Calculated properties

1. Ca$_2$AlCrO$_5$ (#46): r2SCAN+U isochoric heat capacity (50 K) 15.3 J/(mol K), isochoric heat capacity (100 K) 60.3 J/(mol K), isochoric heat capacity (200 K) 130.5 J/(mol K), isochoric heat capacity (298 K) 167.4 J/(mol K), isochoric heat capacity (600 K) 206.1 J/(mol K), isochoric heat capacity (1000 K) 217.8 J/(mol K)